We ran r²SCAN+rVV10 on a PdHg(101) (P4/mmm)/Ti(0001) (P63/mmc) stack, fit 2 and found that its work of separation is 3.70 J/m², its shortest distance across is 2.63 Å and its contact potential is 0.0239 eV.
When Fm-3m Au(100) on P3m1 CuScS2(11-20) is calculated with r²SCAN+rVV10 (remark: this method failed a lab check: work of separation), the work of separation is 1.17 J/m².
We ran r²SCAN+rVV10 on a Bi(0001) (R-3m)/Sb(0001) (R-3m) stack and found that its work of separation is 0.526 J/m², its shortest distance across is 3.47 Å and its contact potential is -0.437 eV.
When a TiSi2(111) (Fddd)/WSe2(0001) (P63/mmc) stack is calculated with r²SCAN+rVV10 (remark: this method failed a lab check: work of separation), the work of separation is 0.38 J/m².
We ran r²SCAN+rVV10 on I-43d Bi4Si3O12(110) on P42/nmc ZrO2(100) and found that its work of separation is 1.10 J/m², its shortest distance across is 2.06 Å and its interface dipole is -0.0229 eV.
We ran r²SCAN+rVV10 on a MnPt(101) (P4/mmm)/IrO2(101) (P42/mnm) stack and found that its work of separation is 3.15 J/m², its shortest distance across is 1.84 Å and its contact potential is -0.28 eV.
When an AuSn4(001) (Ccce)/Cu3Al(100) (Pmmn) stack is calculated with r²SCAN+rVV10, the work of separation is 1.86 J/m², the shortest distance across is 2.59 Å and the contact potential is -0.59 eV.
We ran r²SCAN+rVV10 on a Pb3O4(100) (Pbam)/Lu2O3(100) (Ia-3) stack and found that its work of separation is 1.50 J/m², its shortest distance across is 2.10 Å and its interface dipole is 0.0629 eV.